Computed values

compound, symmetry, method, result
orthorhombic Ni-Ru-Pt compound Ni5RuPt6, Immm, r²SCAN, average volume of nickel atoms by Bader partitioning 10.0 Å^3; average volume of ruthenium atoms by Bader partitioning 13.2 Å^3; average volume of platinum atoms by Bader partitioning 16.3 Å^3
La2Mo2O9, P1, r²SCAN, average volume of lanthanum atoms by Bader partitioning 18.1 Å^3; average volume of molybdenum atoms by Bader partitioning 10.0 Å^3; average volume of oxygen atoms by Bader partitioning 14.4 Å^3